First-principles data

[r²SCAN] Ni2Ga2Sb (P3m1): unit-cell volume (5 atoms) = 76.85 Å³
[GGA-PBEsol] Tl2VCS (P-6m2): unit-cell volume (5 atoms) = 96.88 Å³
[AM05] MnIn (P4/mmm): unit-cell volume = 32.51 Å³, number of formula units Z = 1
[GGA-PBE] PdIrGeSi (Pm): unit-cell volume = 125.0 Å³, number of atoms in the cell = 8